{"formula": "CuIrSr2C", "sg": "P4/mmm, #123", "xc": "DFT (PBEsol)", "minimum optical phonon frequency ω_min at the Γ point (imaginary modes negative) [1/cm]": 17.86}
{"formula": "PdAu2Sn4", "sg": "R-3m", "xc": "PET-MAD-S 1.6 (machine-learned potential)", "minimum optical phonon frequency ω_min at the Γ point (imaginary modes negative) [1/cm]": 26.26}